First-principles data

| compound | symmetry | system | functional | remark | result |
|---|---|---|---|---|---|
| Au₄Mn₂Pt | C2/m, monoclinic | - | r²SCAN | - | μ_Mn 4.21 Bohr magnetons; μ_Pt 0.16 Bohr magnetons |
| Rb3Y3NpO8 | R-3m | - | r2SCAN+U | - | ΔEf -3.1 eV atom⁻¹ |
| AgAlAu₆Zn₂ | P2₁, monoclinic | - | r2SCAN+rVV10 | - | ΔEf -0.2 eV atom⁻¹ |
| Hf3Ti2Al3 | P63/mcm | - | r²SCAN | - | plasma energy 2.14 eV; root-mean-square Fermi velocity 1.94 ×10⁵ m/s; ρλ 21.9 ×10⁻¹⁶ Ω m²; minimum plasma energy ħω_p 2.04 eV; maximum plasma energy ħω_p 2.31 eV; ρ × λ (best axis) 18.2 ×10⁻¹⁶ Ω m² |
| NiO₆PaZn₂ | C2/c, monoclinic | - | r2SCAN+U | - | calculated energy gap for the semiconducting spin direction 2.46 eV |
| ZrO2 | Pnma | at 600 K | r²SCAN | - | a-axis lattice thermal conductivity 5.2 W/mK; b-axis lattice thermal conductivity 7.1 W/mK; phonon thermal conductivity parallel to c 5.7 W/mK |
| C₂N₄SrZn | Cmcm, orthorhombic | - | r²SCAN | - | bulk elastic modulus 73 GPa |
| Y on Cd2SeTe(001) | - | - | r2SCAN with HSE06 band edges | this method failed a lab check: a barrier's change between two contacts on one III–V crystal; this method failed a lab check: a barrier's change between two nitrides or other such compounds on Si or Ge | electron Schottky barrier -0.330 eV; hole Schottky barrier 1.43 eV |
| Mg₃PdSr | Pm3̄m, cubic | - | r²SCAN | - | ΔEf -0.3 eV atom⁻¹ |
| Cu₃Rh | Cmmm, orthorhombic | - | r²SCAN | - | Rh-site Vzz 3.43 ×10²¹ V/m²; EFG asymmetry (Rh) 0.60 |
| CaHfO₈P₂ | C2/m, monoclinic | - | r²SCAN | has imaginary modes | largest imaginary phonon frequency -33 1/cm; phonon cutoff frequency 1232 1/cm; highest LO phonon frequency at Γ 1232 1/cm |
| CoF₆Pt | R3̄, rhombohedral | - | r²SCAN | - | maximum spin magnetic moment on a single atom 2.689 Bohr magnetons |